According to r2SCAN meta-GGA, orthorhombic W₃MoC₄ in #25 has a unit cell volume of 83.17 Å³, a number of formula units Z of 1 and a volume per atom of 10.40 Å³. According to DFT (PBEsol), Ca2HfZrO6 in P4/mmm has a unit cell volume of 136.0 Å³ and a number of atoms in the cell of 10.